Computed values

* tetragonal HgRb2SnTe4 (space group No. 121): r2SCAN+rVV10 cell volume (16 atoms) 573.1 Å³
* Ti2Rh4SiGe (space group Cmmm): OFR2 cell volume 219.5 Å³, number of formula units Z 2, volume per atom 13.72 Å³
* LaBiAl2O6 (space group R32): MACE-MPA-0 (machine-learned potential) cell volume (hexagonal axes, Z = 3) 336.4 Å³
* hexagonal CaRh6Si4Zr (space group No. 191): MACE-MPA-0 (machine-learned potential) cell volume 192.4 Å³, number of atoms in the cell 12, volume per atom 16.04 Å³
* Ti5VCrBi (space group Pmm2): r²SCAN cell volume (8 atoms) 139.2 Å³
* hexagonal Si3Ti2Zr3 (space group No. 193): r²SCAN cell volume 280.3 Å³, number of formula units Z 2
* rhombohedral IrK4Rh3S8 (space group No. 166): r²SCAN cell volume (hexagonal axes) 958.1 Å³, number of atoms in the cell 48, volume per atom 19.96 Å³
* triclinic C10H18Br2N4O2Sn (space group No. 2): r2SCAN+D3(BJ) cell volume 404.1 Å³, number of atoms in the cell 37
* hexagonal AlZn (space group No. 187): PBE cell volume 32.16 Å³, number of atoms in the cell 2
* ThSiTe (space group I4/mmm): r2SCAN+rVV10 cell volume 318.7 Å³, number of atoms in the cell 12, volume per atom 26.56 Å³
* tetragonal ordered Sc0.2Al0.8N (space group No. 87): HSE06 cell volume (20 atoms) 177.7 Å³
* tau-boride B6Ni21Ta2: PBE cell volume (Z = 4) 1160 Å³